Computed values

Task: estimate the r2SCAN result for Ag₃ZnIn (P1̄).
Answer: hull distance 36 meV atom⁻¹, E_coh per atom 2.51 eV atom⁻¹, DOS at the Fermi level 0.23 per eV per atom, γ_band 2.65 mJ/(mol K²) and ρ 9.45 g/cm3

Q: What does PBEsol+DMFT give for HfVGe (P4/nmm)?
A: The Sommerfeld coefficient is 3.342 mJ/(mol K²).

Q: What does PBEsol+DMFT give for YNiS₃ (Pnma)?
A: The Sommerfeld coefficient is 5.525 mJ/(mol K²).

Q: What does r2SCAN give for Ca₂Pt₃O₈ (R3̄m)?
A: The S_vib(50 K) is 16 J/(mol K), the S_vib(100 K) is 53 J/(mol K), the S_vib(200 K) is 144 J/(mol K), the S_vib(298 K) is 229 J/(mol K), the S_vib(600 K) is 420 J/(mol K) and the S_vib(1000 K) is 577 J/(mol K).

Task: estimate the r2SCAN result for La₂IrPd₃Ga₄ (P4̄m2).
Answer: hull distance 3 meV atom⁻¹, E_coh per atom 4.72 eV atom⁻¹, DOS at the Fermi level 0.64 per eV per atom, γ_band 15.1 mJ/(mol K²), ρ 9.17 g/cm3 and formation energy with SOC -0.852 eV atom⁻¹

Q: What does r2SCAN give for Hf3Zr3FeSn2 (P-62m)?
A: The hull distance is 25 meV atom⁻¹, the E_coh per atom is 5.64 eV atom⁻¹, the DOS at the Fermi level is 0.76 per eV per atom, the γ_band is 16.02 mJ/(mol K²), the ρ is 9.60 g/cm3 and the formation energy with SOC is -0.386 eV atom⁻¹.

Task: estimate the PBEsol result for TaVC2 (Pmmn).
Answer: lowest zone-centre optic mode frequency (negative when imaginary) 123.2 cm-1, mean linear expansion coefficient α at 300 K 6.283 ppm/°C, heat-capacity-weighted average of the mode Grüneisen parameters at 300 K 2.012, Cp(300 K) 73.84 J/(mol K) and absolute entropy at 298.15 K 72.96 J/(mol K)

Q: What does PBEsol+DMFT give for ScZrRuRh (F4̄3m)?
A: The Sommerfeld coefficient is 3.628 mJ/(mol K²).